First-principles data

[r2SCAN] Ca5B3O9F [Cm]: cohesive energy = 6.29 eV per atom
[r²SCAN+rVV10] Cd2AsSe4F [P1]: net moment = 0.00 μB per atom
[CAM-B3LYP] Ca2MnI6 [P-31m]: net moment = 0.56 μB per atom
[r²SCAN with HSE06 band edges] AlHf electrode on a-HfO2 (remark: a learned potential made the glass; doubtful): hole barrier = 4.311 eV